Computed values

r2SCAN predicts that orthorhombic Ba2Rh2IrB2 (barium rhodium iridium boride) (Cmcm, No. 63) has a bulk modulus B of 116 GPa.
r2SCAN gives hexagonal Sc3Pt3Al2Si (scandium platinum aluminum silicide) (P-62m, No. 189) a formation energy of -1.05 eV/atom.
r²SCAN+U gives monoclinic NiMn(SeO3)2 (P21/c, No. 14) a formation energy of -1.25 eV/atom.
PET-OMAD-S (machine-learned potential) gives tetragonal Sc-Al-Rh compound Sc2Al5Rh (I4/mmm, No. 139) a formation energy of -0.56 eV/atom.
PBE gives the (100) surface of CoNiSi4 (C2/m) (12.4 Å film) a vacuum work function of 4.90 eV.
PBEsol gives tetragonal PtS (platinum sulfide) (P42/mmc, No. 131) (at 6 gigapascals) a G_VRH of 29.51 GPa, a Young's modulus E in the Hill approximation of 83.85 GPa, an elastic constant C11 of 236.8 GPa, an elastic constant C12 of 86.65 GPa and an elastic constant C13 of 173.3 GPa.
PBEsol predicts that LaCuSb2 (P4/nmm) has a formation energy of -0.76 eV/atom.
r2SCAN predicts that schafarzikite-type ZnSb2O4 has a theoretical density of 5.68 g/cm^3, a ΔE vs. competing phases of -8 meV/atom and an E_coh of 4.04 eV/atom.